{"compound": "CsSeCN", "space_group": "#62", "system": "(100) facet, top layer Se, then C (out of CsC), N, Cs (out of CsC) and Se", "method": "r²SCAN+rVV10", "position of filled surface states above the valence band edge [eV]": 0.84, "direction-averaged surface stress (tensile positive) [N/m]": 0.1}
{"compound": "Ba₃B₆O₁₁F₂", "space_group": "#4", "system": "(100) facet, top layer O, then 2 Ba", "method": "r2SCAN", "position of filled surface states above the valence band edge [eV]": 0.27, "direction-averaged surface stress (tensile positive) [N/m]": 0.0}
{"compound": "AlCr₃VS₈", "space_group": "#160", "system": "(112̄0) facet, top layer half a plane of Cr₂S₄, then AlCrVS₄", "method": "r2SCAN", "position of filled surface states above the valence band edge [eV]": 0.11, "direction-averaged surface stress (tensile positive) [N/m]": 0.6}
{"compound": "CaLaCuSe₂S", "space_group": "#63", "system": "(010) facet, top layer Ca, then 2 Se", "method": "r2SCAN", "position of filled surface states above the valence band edge [eV]": 0.20, "direction-averaged surface stress (tensile positive) [N/m]": -0.9}
{"compound": "Sr₂CoMoO₆", "space_group": "#2", "system": "(101̄) facet, top layer half a plane of Co, then SrO₂", "method": "r²SCAN+U", "position of filled surface states above the valence band edge [eV]": 0.11, "direction-averaged surface stress (tensile positive) [N/m]": -1.1}
{"compound": "Y₃ScO₆", "space_group": "#148", "system": "(213̄4) facet, top layer YO, then YO and O", "method": "r2SCAN", "position of filled surface states above the valence band edge [eV]": 0.81, "onset of empty surface states below the bulk CB edge [eV]": 1.27, "direction-averaged surface stress (tensile positive) [N/m]": 0.1}
{"compound": "Ca₆Te₅Se", "space_group": "#12", "system": "(010) facet, top layer Ca₂Te₂, then Ca₂TeSe", "method": "r²SCAN+rVV10", "position of filled surface states above the valence band edge [eV]": 0.45, "direction-averaged surface stress (tensile positive) [N/m]": 0.6}
{"compound": "orthorhombic WO₃", "space_group": "#60", "system": "(010) facet, top layer O, then WO", "method": "r2SCAN", "position of filled surface states above the valence band edge [eV]": 0.38, "onset of empty surface states below the bulk CB edge [eV]": 0.22, "direction-averaged surface stress (tensile positive) [N/m]": -0.7}